Calculated properties

1. trigonal TiMnTe<sub>4</sub> (space group #164), +3% (0001) biaxial strain: HSE12s calculated E<sub>g</sub> 0.0 eV